NaAg₃SnSe₄ [No. 215] / DFT-r2SCAN / birefringence (ne − no): 0.000